| Formula | Space group | Case | Theory | Result | experimental value |
|---|---|---|---|---|---|
| MnNi14Sn | P4/mmm | - | GGA-PBEsol | volume per atom 11.0 Å3/atom | - |
| La2Rh2Au | P4/mbm | (100) slab, 3.7 Å thick layer | SevenNet-l3i5 (machine-learned potential) | surface energy σ 0.81 J m-2 | - |
| Nd4Cu2O7 | C2/m | (201) surface | r²SCAN+U | surface energy σ 0.93 J m-2 | - |
| AlSn2Ge2TaO12 | Cmm2 | - | MPB, on r²SCAN with the gap of HSE06 | minimum wavelength for anomalous GVD in a waveguide 568 nm | - |
| Pb5S2Se3 | I4/mmm | biaxial ε∥ = +3%, (001) plane | GGA-PBEsol | volume per atom 28.9 Å3/atom | - |
| itsiite (Ba2CaSi4B2O14) | - | (101) slab | r²SCAN | valence band maximum below the vacuum level 4.78 eV | - |
| NiMoN2 | P63/mmc | - | r²SCAN | density 8.04 g/cm^3; energy above the convex hull of competing phases 2 meV/atom; cohesive energy 5.28 eV per atom; DOS at the Fermi level 0.07 per eV per atom | - |
| Hf2Ga3Al3 | Pmmm | - | r²SCAN | average Hf Bader charge 1.03 e; average Ga Bader charge -0.87 e; average Al Bader charge 0.19 e | - |
| NiPt3 | P4/mmm | (100) slab, terminated by a half-occupied layer of NiPt over 2 Pt | r²SCAN | perpendicular relaxation of the outermost nickel atoms away from the slab's central plane -0.31 Å; perpendicular relaxation of the outermost platinum atoms away from the slab's central plane -0.48 Å | - |
| FeIrAs4 | P2/m | - | r²SCAN | g(EF) 0.15 per eV per atom | - |
| Rb2BaPa2S7 | I4/mmm | - | r²SCAN + SOC | electronic band gap at the r2SCAN+SOC level 1.45 eV | - |
| Sr3Cu2O4Br2 | I4/mmm | - | r²SCAN+rVV10 | energy above the convex hull 0.0 meV/atom; cohesive energy 4.73 eV per atom; density 5.43 g/cm^3 | - |
| Zn15CrHf16O48 | P1 | - | HSE | theoretical E_gap 2.56 eV | - |
| Ta4Nb2Au3C3 | C2/c | - | r²SCAN | theoretical band gap including spin-orbit coupling 0.00 eV | - |
| C42H24N16Se2 | P-1 | - | HSE06+D3(BJ) | ΔEf 0.19 eV per atom | - |
| LaRh5P3 | Cmcm | - | r²SCAN | NN Rh–P separation 2.20 Å; NN La–P separation 3.22 Å | - |
| Zr3Al | Pm-3m | - | OFR2 | unit-cell parameter a 4.361 Å | a = 4.37 Å (L1_2) |
| CsPbCO3F | P-6m2 | biaxial ε∥ = +1.5%, (0001) plane | PBEsol0 | wavenumber of the lowest-lying optical phonon at the Brillouin zone centre (negative if imaginary) -45.58 1/cm | - |
| TaNb2Au | P4mm | - | r²SCAN | imaginary dielectric function ε2 (interband only) at 0.5 eV 91; imaginary dielectric function ε2 (interband only) at 0.75 eV 52; imaginary dielectric function ε2 (interband only) at 1 eV 39; imaginary dielectric function ε2 (interband only) at 1.25 eV 42; imaginary dielectric function ε2 (interband only) at 1.5 eV 32; imaginary dielectric function ε2 (interband only) at 2 eV 21 | - |
| rock-salt HoS(100)/C15 YPt2(100) stack | - | - | r²SCAN+rVV10 | ideal work of separation 2.19 J m-2; shortest interatomic distance across the interface 2.83 Å; contact potential difference -2.01 eV | - |
| Y6SnSe3S2 | C2/m | - | r²SCAN | elastic tensor component C46 -12.0 GPa | - |
| SiAsPo3 | R-3 | - | r²SCAN+rVV10 | average Si Bader charge 0.31 e; average As Bader charge 0.06 e; average Po Bader charge -0.12 e | - |
| Ra2CeUO6 | Fm-3m | - | r²SCAN+U shifted to the HSE06 gap | n(0) 1.97; ion-clamped dielectric constant 3.90; refractive index at 589 nm 2.01; absorption threshold for vertical transitions at α = 1 μm⁻¹ 3.24 eV; theoretical blueshift of the absorption onset from the bandgap 0.58 eV; absorption threshold for vertical transitions at α = 10 μm⁻¹ 6.31 eV | - |
| Na4Ag3PbF12 | Im-3 | - | r²SCAN | energy above the convex hull 26 meV/atom; cohesive energy 3.48 eV per atom; density 5.18 g/cm^3; formation energy per atom including spin-orbit coupling -2.143 eV per atom | - |